monoclinic K₃Ac₂PuSe₆ (No. 12) by r²SCAN+rVV10 -> calculated smallest valence-to-conduction band separation at the same k-point 1.00 eV, calculated electronic band gap Eg with SOC included 0.88 eV
trigonal CaC₃H₃Br₂ (No. 147) by HSE06 hybrid DFT -> calculated smallest valence-to-conduction band separation at the same k-point 3.09 eV, calculated electronic band gap Eg with SOC included 3.08 eV
triclinic ZnV₂Te₂O₁₀ (No. 2) by r2SCAN meta-GGA -> calculated smallest valence-to-conduction band separation at the same k-point 2.32 eV, calculated electronic band gap Eg with SOC included 2.16 eV
triclinic C₁₃H₁₃Br₃O₃ (No. 2) by HSE06 hybrid DFT -> calculated smallest valence-to-conduction band separation at the same k-point 4.39 eV, calculated electronic band gap Eg with SOC included 4.39 eV
Li3Mn(PO4)2 (C2/c) by HSE06 hybrid DFT -> calculated smallest valence-to-conduction band separation at the same k-point 3.62 eV
hexagonal BaO (No. 194) by HSE06 hybrid DFT -> calculated smallest valence-to-conduction band separation at the same k-point 3.49 eV, calculated electronic band gap Eg with SOC included 3.47 eV; vs measured: BaO (NaCl type, Fm-3m): smallest direct gap = 3.98 eV (single crystal, 2 K, direct gap at X point); BaO (rocksalt, Fm-3m): band gap = 4.0 eV
hexagonal Al(IO₃)₃ (No. 173) by HSE06 hybrid DFT -> calculated smallest valence-to-conduction band separation at the same k-point 5.18 eV, D_calc 4.88 g/cc, energy relative to the most stable decomposition products -42 meV per atom
monoclinic Sr₂CoWO₆ by HSE06 hybrid DFT -> calculated smallest valence-to-conduction band separation at the same k-point 3.36 eV, calculated electronic band gap Eg with SOC included 3.31 eV